Simulation summary

Compound, Space group, Case, Theory, Remark, Magnetic moment [μB per atom]
BaLaTiN3, C2/c, -, DFT-r2SCAN, -, 0.00
Cs5AgI4, P4/m, -, r2SCAN+rVV10, -, 0.00
Ga8Si, P2221, -, DFT-r2SCAN, -, 0.00
Sr3Ni2O5, Immm, -, SCAN+rVV10, -, 0.00
Co2GaGe, Fm-3m, +1.5% uniaxial strain along [111], DFT-PBEsol, -, 0.29
LaFe4Zn8, I4/mmm, -, DFT-r2SCAN, -, 0.00
Ba2Ag2CuZnF14, C2/c, -, DFT-r2SCAN, -, 0.00
NdCo2In, Pmma, -, DFT-r2SCAN, 4f moments left out; the magnetic order is undecided, 0.92
ZnMnCr4Te8, F-43m, -, r2SCAN+rVV10, -, 1.21
MoNi2Si2, Cmc2_1, -, DFT-r2SCAN, -, 0.00
Eu2MgH6, P-3m1, -, DFT-r2SCAN, -, 1.56
RbAgReBr6, P-31c, -, r2SCAN+rVV10, -, 0.00
KGdZn6V16O48, P1, -, DFT-r2SCAN, the magnetic order is undecided, 0.10
KAmO2(CO3), P6_3/mmc, -, DFT-r2SCAN, -, 0.00
LaBiRuAlO6, R3, at 12 GPa, rev-vdW-DF2, -, 0.10
BaSbSe2F, P-1, -, r2SCAN+rVV10, -, 0.00
orthorhombic EuF3, -, -, DFT-r2SCAN, -, 1.50
Cs2RhF4Cl2, I4/mmm, "(100) surface, 6.9 Å film", WC, -, 0.11
ZnGeSb2, P2_1/c, -, r2SCAN+rVV10, -, 0.00
Ni3S8, R-3, -, DFT-r2SCAN, the magnetic order is undecided, 0.10
HfVFeC, I4mm, -, DFT-r2SCAN, -, 0.17
Pd7Pt5, Cm, -, DFT-r2SCAN, -, 0.35
VInF3, Pm-3m, -, PBEsol+SOC, -, 0.00
AuIn2AsTe2, I-42m, -, DFT-r2SCAN, -, 0.00